Computed values

Compound, Symmetry, Case, Theory, Result
Li₄TlTe₃, "P4/mmm, tetragonal", -, r2SCAN, net spin moment 0.0 μB per atom
cubic LuH₂, -, "(001) plane strained biaxially by +2.25%, remaining dimensions unchanged", vdW-DF-cx, lowest ω_opt(Γ) (< 0 if imaginary) 922.1 cm-1
HfPtSSe₃, "Pm, monoclinic", "two-dimensional (2D) nanosheet, thickness 1 layer", PBE+D3(BJ), cleaving energy 0.5 J/m2
LaBi₃Fe₄O₁₂, "R3c, rhombohedral", -, "r²SCAN linear response, Monte Carlo", linear-response Néel temperature TN 659 K